Calculated properties

When the C_N defect in NaPO₃NH₃ [P6₃] is calculated with r2SCAN with HSE06 band edges, the zero-phonon line for electron capture in charge state 0 is 4.79 eV, the lattice reorganization energy λ (e⁻ capture, initial q = 0) is 3.28 eV, the average phonon energy ⟨ħω⟩ for electron trapping at a defect of charge 0 is 121 meV, the HR factor S, lower limit (e⁻ capture, charge state 0) is 27.1, the classical CC-diagram barrier to nonradiative electron trapping by a defect of charge 0 is 0.17 eV and the photoluminescence peak energy for radiative recombination of a conduction-band electron with the defect in charge state 0 is 1.51 eV. We ran DD-RSH-CAM on the Liᵢ defect in orthorhombic YF₃ (remark: further charges may be stable) and found that its zero-phonon line (ZPL) for hole capture at q = 0 is 11.69 eV, its Franck–Condon shift for hole capture at charge 0 is 1.62 eV, its average phonon energy ⟨ħω⟩ for hole trapping at a defect of charge 0 is 52 meV, its Huang–Rhys factor (lower bound) for hole capture in the 0 charge state is 31.4, its ΔEb (classical, nonradiative hole capture, q = 0) is 15.66 eV and its peak photon energy emitted if hole capture by the 0 charge state is radiative is 10.07 eV. When the Al_Si defect in Ba₃SiO₅ [I4/mcm] is calculated with r2SCAN with HSE06 band edges (remark: further charges may be stable), the zero-phonon line for electron capture in charge state 0 is 4.28 eV, the lattice reorganization energy λ (e⁻ capture, initial q = 0) is 0.66 eV, the average phonon energy ⟨ħω⟩ for electron trapping at a defect of charge 0 is 42 meV, the HR factor S, lower limit (e⁻ capture, charge state 0) is 15.8, the classical CC-diagram barrier to nonradiative electron trapping by a defect of charge 0 is 4.98 eV and the photoluminescence peak energy for radiative recombination of a conduction-band electron with the defect in charge state 0 is 3.62 eV. We ran r2SCAN with HSE06 band edges on the v_C defect in MgB₂C₂ [Cmce] (8f (0, 0.08, 0.77)) (remark: further charges may be stable) and found that its zero-phonon line for electron capture in charge state +2 is 0.97 eV, its lattice reorganization energy λ (e⁻ capture, initial q = +2) is 0.18 eV, its average phonon energy ⟨ħω⟩ for electron trapping at a defect of charge +2 is 76 meV, its HR factor S, lower limit (e⁻ capture, charge state +2) is 2.4, its classical CC-diagram barrier to nonradiative electron trapping by a defect of charge +2 is 0.85 eV and its photoluminescence peak energy for radiative recombination of a conduction-band electron with the defect in charge state +2 is 0.79 eV. When the Al_Sb defect in CsSbPo₂ [P2₁/c] is calculated with r2SCAN+rVV10 with HSE06 band edges, the zero-phonon line (ZPL) for hole capture at q = +1 is 0.52 eV, the Franck–Condon shift for hole capture at charge +1 is 0.44 eV, the average phonon energy ⟨ħω⟩ for hole trapping at a defect of charge +1 is 3 meV, the Huang–Rhys factor (lower bound) for hole capture in the +1 charge state is 170.5 and the ΔEb (classical, nonradiative hole capture, q = +1) is 0.00 eV. When the Hᵢ defect in monoclinic wolframite NbScO₄ is calculated with HSE06 (remark: further charges may be stable), the zero-phonon line (ZPL) for hole capture at q = 0 is 4.39 eV, the Franck–Condon shift for hole capture at charge 0 is 1.01 eV, the average phonon energy ⟨ħω⟩ for hole trapping at a defect of charge 0 is 86 meV, the Huang–Rhys factor (lower bound) for hole capture in the 0 charge state is 11.8, the ΔEb (classical, nonradiative hole capture, q = 0) is 2.82 eV and the peak photon energy emitted if hole capture by the 0 charge state is radiative is 3.38 eV. When the v_Si defect in CaGeSiO₅ [C2/c] is calculated with r2SCAN with HSE06 band edges (remark: further charges may be stable), the zero-phonon line (ZPL) for hole capture at q = -3 is 3.08 eV, the Franck–Condon shift for hole capture at charge -3 is 1.64 eV, the average phonon energy ⟨ħω⟩ for hole trapping at a defect of charge -3 is 25 meV, the Huang–Rhys factor (lower bound) for hole capture in the -3 charge state is 64.8, the ΔEb (classical, nonradiative hole capture, q = -3) is 0.32 eV and the peak photon energy emitted if hole capture by the -3 charge state is radiative is 1.44 eV. We ran r2SCAN+rVV10 with HSE06 band edges on O on I's site in Tc3Se4I [P21/c] and found that its zero-phonon line for electron capture in charge state 0 is 0.81 eV, its lattice reorganization energy λ (e⁻ capture, initial q = 0) is 0.04 eV, its photoluminescence peak energy for radiative recombination of a conduction-band electron with the defect in charge state 0 is 0.77 eV and its full width at half maximum of the emission band at 300 K for electron capture at charge 0 is 0.10 eV.